{"compound": "calcium indium arsenide (CaIn2As)", "space_group": "P4/mmm", "method": "WC", "unit cell volume (Z = 1) [Å³]": 96.83}
{"compound": "ytterbium bismuth oxide (Yb4Bi2O)", "space_group": "I4/mmm", "method": "GGA-PBEsol", "volume of the unit cell [Å³]": 338.8, "number of atoms in the cell": 14}
{"compound": "Ni5Au4Ga6 intermetallic", "space_group": "I4/mmm", "method": "r²SCAN", "volume of the unit cell (30 atoms) [Å³]": 409.2}
{"compound": "Na2ZrTe2Se", "space_group": "C2/m", "method": "r2SCAN+rVV10", "unit cell volume [Å³]": 657.8, "number of atoms in the cell": 24}
{"compound": "NiLaGe2O7", "space_group": "Cmme", "method": "PBE+U", "conventional cell volume [Å³]": 553.5, "number of formula units Z": 4}
{"compound": "rubidium scandium aluminum oxide (Rb6ScAlO6)", "space_group": "Cm", "method": "LDA", "volume of the unit cell [Å³]": 528.1, "number of formula units Z": 2}
{"compound": "tetragonal AuCsBr3 perovskite", "method": "r2SCAN+D4", "conventional cell volume (Z = 4) [Å³]": 683.4}
{"compound": "NbRe3S6Se2", "space_group": "P3m1", "method": "LDA", "cell volume (12 atoms) [Å³]": 208.0}
{"compound": "platinum silicide (Pt2Si)", "space_group": "Pnma", "method": "GGA-PBEsol", "volume of the conventional unit cell (Z = 4) [Å³]": 173.6, "volume per atom [Å³]": 14.46}
{"compound": "LaLuNiCu intermetallic", "space_group": "Amm2", "method": "LDA", "cell volume V (Z = 2) [Å³]": 159.4}
{"compound": "manganese palladium oxide (MnPdO4)", "space_group": "P21212", "method": "HSE", "cell volume V (Z = 2) [Å³]": 115.4, "volume per atom [Å³]": 9.620}
{"compound": "plutonium germanide (Pu4Ge3)", "space_group": "I-43d", "method": "r²SCAN", "unit-cell volume [Å³]": 680.7, "number of atoms in the cell": 28, "volume per atom [Å³]": 24.31}
{"compound": "Li2FeGeSe4", "space_group": "Pmn21", "method": "PET-OMat-S (machine-learned potential)", "volume of the conventional unit cell [Å³]": 380.7, "number of formula units Z": 2, "volume per atom [Å³]": 23.79}
{"compound": "Zr2Ru5Ga2 intermetallic", "space_group": "Cmcm", "method": "r²SCAN", "unit cell volume [Å³]": 546.5, "number of formula units Z": 4}
{"compound": "HfGeSi2O8", "space_group": "Imm2", "method": "vdW-DF-cx", "conventional cell volume (Z = 2) [Å³]": 227.2}
{"compound": "vanadium oxide (VO2)", "space_group": "Pmc21", "method": "GGA-PBE", "remark": "not the ground state", "cell volume (Z = 4) [Å³]": 131.6, "volume per atom [Å³]": 10.97}